Computed values

When TlBi2O4Cl in P4/mmm, no. 123 is calculated with r²SCAN, the calculated minimum direct band gap with spin-orbit coupling is 2.18 eV.
When Ca2AuCuP2 in P-6m2, no. 187 (+1% biaxial strain parallel to (10-10), zero out-of-plane strain) is calculated with SevenNet-0 (machine-learned potential), the lowest zone-center optical phonon frequency (negative if imaginary) is 38.70 cm-1.
We ran r²SCAN on the TcNi (101) surface in P4/mmm, no. 123 and found that its E_vac − EF is 5.2 eV.
We ran HSE on La2SbP in P4/mmm, no. 123 and found that its calculated VBM–CBM gap is 0.0 eV.
We ran r2SCAN+U on pyrochlore Mn2In2O7 and found that its mean on-site force constant Φii of Mn is 451 N/m, its mean on-site force constant Φii of In is 204 N/m and its mean on-site force constant Φii of O is 224 N/m.
When MnAu2 in I4/mmm is calculated with r²SCAN, the mean imaginary part of the interband dielectric function from 800 to 2500 nm is 13.
When technetium tribromide (TcBr3) in Pmmn, no. 59 is calculated with HSE, the calculated VBM–CBM gap is 1.5 eV.
When potassium nitrite (KNO2) in Cm, no. 8 is calculated with r²SCAN (remark: signs depend on the cell's orientation), the piezoelectric polarisation per unit strain, e11 is 0.03 C/m², the piezoelectric polarisation per unit strain, e12 is 0.14 C/m², the piezoelectric polarisation per unit strain, e13 is -0.01 C/m², the piezoelectric polarisation per unit strain, e15 is -0.12 C/m², the piezoelectric polarisation per unit strain, e24 is -0.14 C/m² and the piezoelectric polarisation per unit strain, e26 is 0.06 C/m².
We ran HSE on an As(Te)-V(Te) pair in zincblende cadmium telluride and found that its magnetic moment (q = +1) is 0 Bohr magnetons.
When Cs4Sc2S5 in P-1, no. 2 is calculated with r²SCAN, the shear modulus G is 5 GPa and the Young's modulus of elasticity is 13 GPa.
When AuSi in P6_3/mmc, no. 194 is calculated with r²SCAN, the root-mean-square Fermi speed ⟨v_F²⟩^(1/2) is 10.50 10⁵ m/s, the ωp,a is 7.38 eV, the ωp,b is 7.38 eV and the plasma energy along the c direction is 7.52 eV.
We ran LDA (VWN) on PtPdSi2 in R3m, no. 160 and found that its density of states within about 0.2 eV of the Fermi energy is 0.472 states/eV per atom and its average Fermi velocity is 4.405 10⁵ m/s.
When Pbcn Rh2S3(001) on Fd-3m CoAl2O4(110) is calculated with r2SCAN+rVV10, the interface separation energy is 1.72 J/m², the shortest interatomic distance across the interface is 2.01 Å and the interface dipole is 0.10 eV.
We ran r²SCAN on YRh2Ir in R-3m, no. 166 and found that its mean Bader effective charge QB of Y is 1.76 e, its mean Bader effective charge QB of Rh is -0.52 e and its mean Bader effective charge QB of Ir is -0.73 e.
We ran HSE on sulvanite-type copper vanadium telluride and found that its calculated VBM–CBM gap is 1.1 eV.
When the Ir6ZnAl5 (001) surface in P4/mmm, no. 123 is calculated with r²SCAN (remark: on the Ir side of (001), nearest to Ir), the Ea(H2O* dissociation, r2SCAN) is 0.78 eV, the r²SCAN co-adsorption energy of adjacent H2O fragments is -0.94 eV and the r2SCAN saddle-point energy for H2O dissociation is -0.05 eV.